BaSi7N10 (Pc), Pr on Ba's site
functional: r2SCAN with HSE06 band edges
remark: 4f levels left out
donor level (+1/0) above E_v: 3.92 eV
donor level (+1/0) below E_c: 1.36 eV
acceptor level (0/-1) above E_v: 4.54 eV
acceptor level (0/-1) below E_c: 0.73 eV
double acceptor level (-1/-2) above E_v: 4.65 eV
double acceptor level (-1/-2) below E_c: 0.63 eV